{"compound": "ZnSiN2", "space_group": "P3m1, No. 156", "method": "PET-OMAD-S (machine-learned potential)", "elastic constant C44 [GPa]": 74.24, "Poisson's ratio (Hill average)": 0.277, "longitudinal speed of sound in a polycrystal [km/s]": 8.007, "transverse speed of sound in a polycrystal [km/s]": 4.447, "elastic Debye temperature [K]": 674.2}
{"compound": "NbTa2", "space_group": "P-3m1", "method": "PET-OMAD-S (machine-learned potential)", "elastic constant C44 [GPa]": 34.70, "Poisson's ratio (Hill average)": 0.414, "longitudinal speed of sound in a polycrystal [km/s]": 3.810, "transverse speed of sound in a polycrystal [km/s]": 1.460, "elastic Debye temperature [K]": 189.3}
{"compound": "Li2SiN2", "space_group": "I4/mmm, No. 139", "method": "PBEsol", "elastic constant C44 [GPa]": -4.74}
{"compound": "Li-Pd-In compound Li2PdIn", "space_group": "F-43m, No. 216", "method": "PBEsol", "elastic constant C44 [GPa]": 43.76, "Poisson's ratio (Hill average)": 0.351}
{"compound": "Sc3InN4 (scandium indium nitride)", "space_group": "I4/mmm, No. 139", "method": "PET-OMAD-S (machine-learned potential)", "elastic constant C44 [GPa]": 144.7, "Poisson's ratio (Hill average)": 0.222, "longitudinal speed of sound in a polycrystal [km/s]": 8.221, "transverse speed of sound in a polycrystal [km/s]": 4.912, "elastic Debye temperature [K]": 716.9}
{"compound": "Li-Mg-Tl compound Li2MgTl", "space_group": "Fm-3m, No. 225", "method": "PBEsol", "elastic constant C44 [GPa]": 39.19, "Poisson's ratio (Hill average)": 0.232}
{"compound": "anatase TiO2", "space_group": "I41/amd", "method": "PET-OMAD-S (machine-learned potential)", "elastic constant C44 [GPa]": 38.39, "Poisson's ratio (Hill average)": 0.370, "longitudinal speed of sound in a polycrystal [km/s]": 8.190, "transverse speed of sound in a polycrystal [km/s]": 3.716, "elastic Debye temperature [K]": 555.9, "expt.": "TiO2 (phase not stated): Debye temperature = 758 K (approximate); TiO2 (rutile, P42/mnm): Poisson's ratio = 0.27, longitudinal speed of sound = 9.26 km/s (polycrystal, Hill average from single-crystal data), transverse speed of sound = 5.138 km/s (single crystal, 298 K, Hill average from single-crystal constants, ultrasonic pulse)"}
{"compound": "Cu-Zn compound CuZn", "space_group": "Pm-3m, No. 221", "system": "using the AuZn cell parameters", "method": "PBEsol", "elastic constant C44 [GPa]": 39.85, "Drude plasma energy (mean over directions) [eV]": 9.066, "resistivity times mean free path, ρλ (mean over directions) [10⁻¹⁶ Ω m²]": 7.903, "Poisson's ratio (Hill average)": 0.318, "expt.": "unstrained CuZn (Pm-3m): Poisson's ratio = 0.356 (298 K, adiabatic, Hill average of single-crystal elastic constants, ultrasonic); unstrained CuZn (beta-brass, Pm-3m): C44 = 82.2 GPa (single crystal, 298 K, ultrasonic pulsing)"}
{"compound": "Ta2NbN3 (tantalum niobium nitride)", "space_group": "P-6m2, No. 187", "method": "PET-OMAD-S (machine-learned potential)", "elastic constant C44 [GPa]": 184.6, "Poisson's ratio (Hill average)": 0.238, "longitudinal speed of sound in a polycrystal [km/s]": 6.646, "transverse speed of sound in a polycrystal [km/s]": 3.896, "elastic Debye temperature [K]": 584.5}
{"compound": "Heusler MgNi2In", "space_group": "Fm-3m, No. 225", "method": "PBEsol", "elastic constant C44 [GPa]": 88.06, "Poisson's ratio (Hill average)": 0.341}
{"compound": "SiC", "space_group": "P3m1, No. 156", "method": "PET-OMAD-S (machine-learned potential)", "elastic constant C44 [GPa]": 112.4, "Poisson's ratio (Hill average)": 0.194, "longitudinal speed of sound in a polycrystal [km/s]": 11.43, "transverse speed of sound in a polycrystal [km/s]": 7.045, "elastic Debye temperature [K]": 1050, "expt.": "SiC (3C, F-43m): Debye temperature = 1200 K (quoted as acoustic-phonon Debye temperature, approximate); SiC (phase not stated): Poisson's ratio = 0.16 (ceramic, hot-pressed), longitudinal speed of sound = 12.2 km/s (ceramic, average over several tests, plate impact tests), transverse speed of sound = 7600 m/s (ceramic, 1.8% porosity)"}
{"compound": "NaCl-type SrTe", "method": "PBEsol", "elastic constant C44 [GPa]": 14.74, "Poisson's ratio (Hill average)": 0.246, "longitudinal speed of sound in a polycrystal [km/s]": 3.620, "transverse speed of sound in a polycrystal [km/s]": 2.100, "elastic Debye temperature [K]": 209.8}